First-principles data

compound & symmetry & method & vibrational entropy (50 K) [J/(mol K)] & vibrational entropy (100 K) [J/(mol K)] & vibrational entropy (200 K) [J/(mol K)] & vibrational entropy (298 K) [J/(mol K)] & vibrational entropy (600 K) [J/(mol K)] & vibrational entropy (1000 K) [J/(mol K)] \\
\hline
Au$_2$Se & P4/nmm & r2SCAN+rVV10 & 34.8 & 70.5 & 116.1 & 144.9 & 196.5 & 234.3 \\
NiSeS & P2$_1$3 & r2SCAN & 5.1 & 23.7 & 60.0 & 86.4 & 136.2 & 173.7 \\
rock-salt CsH & Fm-3m & r2SCAN+rVV10 & 21.8 & 38.0 & 57.6 & 72.0 & 102.4 & 126.8 \\
MnSrLi$_3$N$_3$ & R-3 & r2SCAN & 5.6 & 27.2 & 84.0 & 136.8 & 254.4 & 351.2 \\
LaHBr$_2$ & P6$_3$/mmc & r2SCAN+rVV10 & 19.6 & 52.8 & 98.8 & 128.8 & 188.4 & 236.4 \\
In$_2$Te$_2$Se & Cc & r2SCAN+rVV10 & 48.0 & 104.0 & 179.5 & 226.5 & 312.5 & 376.0 \\
RbH$_2$Cl$_3$ & C2/c & r2SCAN & 50.4 & 102.6 & 166.8 & 210.0 & 294.6 & 363.6 \\
V$_4$SrK$_2$O$_{12}$ & P4/nbm & r2SCAN & 48 & 142 & 314 & 445 & 722 & 950 \\
YAG (Al$_5$Y$_3$O$_{12}$) & Ia-3d & r2SCAN & 8 & 46 & 164 & 284 & 568 & 806 \\
Y2FeSbO7 & Imma & r2SCAN+U & 11 & 48 & 135 & 211 & 376 & 510 \\
Zn2SeS & P-4m2 & r2SCAN & 14.8 & 44.4 & 94.8 & 130.4 & 197.6 & 247.6 \\
Y$_3$Lu$_5$O$_{12}$ & I2$_1$2$_1$2$_1$ & r2SCAN & 28 & 106 & 278 & 424 & 734 & 980 \\